AuCu3-type Pt3Y was studied in PET-MAD-S 1.6 (machine-learned potential), where its longitudinal sound speed in the polycrystalline material equals 3.905 km/s, its transverse sound velocity vt of the polycrystalline aggregate equals 2.065 km/s and its elastic Debye temperature θD equals 265.6 K.
6H-SiC (space group P63mc, hexagonal) was studied in GGA-PBEsol, where its longitudinal sound speed in the polycrystalline material equals 12.09 km/s, its transverse sound velocity vt of the polycrystalline aggregate equals 7.615 km/s and its elastic Debye temperature θD equals 1145 K. Measurements on it find a longitudinal speed of sound of 13300 m/s, or 13.3 km/s (6H, 300 K, ultrasonic resonance) and a Debye temperature of 1200 K (6H, 300 K). Measurements on SiC (phase not stated) find a transverse speed of sound of 7.3 km/s.